Formula	Symmetry	Method	Energy above hull [meV/atom]	Cohesive energy [eV/atom]	Density [g/cm³]	Formation energy with spin-orbit coupling [eV/atom]
Tl2CdBr3F	Immm	r2SCAN+rVV10	50	2.90	6.44	-1.219